First-principles data

DFT-r2SCAN predicts that Y₃PtIn₃Si₂ in #189 has a 5p-projected electron count per In site in the occupied bands of 2.2, an occupied In 5p band center relative to the Fermi level of -3.90 eV, a 3p-projected electron count per Si site in the occupied bands of 3.0 and an occupied Si 3p band center relative to the Fermi level of -3.20 eV.
DFT-r2SCAN predicts that Au₄Ga₂Bi₃ in #12 has an absorptive part of the interband relative permittivity at 3 eV of 10 and an absorptive part of the interband relative permittivity at 5 eV of 5.2.
SevenNet-l3i5+D3(BJ) (machine-learned potential) gives Li₃Au₃H₄F₂ in #8 a Hill shear modulus of 8.96 GPa, a Hill Young's modulus E_H of 24.93 GPa, a highest zone-center phonon frequency of the computed cell of 1956 1/cm, a Voigt-Reuss-Hill Poisson ratio ν_VRH of 0.391, a longitudinal sound velocity v_l (polycrystalline) of 2.517 km s⁻¹ and a transverse acoustic velocity v_T in polycrystalline form of 1.064 km s⁻¹.
DFT-HSE06 predicts that Sr₃ZnPtO₆ (011̄2) in #167 (terminated by O over Sr, from the bulk band edges) has a CBM depth below vacuum of 1.52 eV.
DFT-HSE06 predicts that Cs4Bi2MnCl12 in R-3m has a calculated band gap E_g of 3.90 eV.
DFT-r2SCAN gives YTaNbIr₂ in #119 a shear modulus of 60.7 GPa, a Young's modulus of 163 GPa, a Poisson's ratio σ of 0.35, a density ρ of 12.1 g/cm³, a bulk modulus of 177 GPa and an elastic anisotropy (universal index) of 0.04.
HSE06+D3(BJ) predicts that ZrOHI in #166 has a lowest zone-centre optic mode frequency (negative when imaginary) of 62.24 1/cm.
DFT-r2SCAN predicts that ReFe₂Ni in #123 (at 2.5 GPa) has a net spin moment of 0.87 μB/atom.